formula  space group  functional  calculated smallest valence-to-conduction band gap at the same k-point [eV]
Ag2SbAlSe4  I-4  r2SCAN  1.482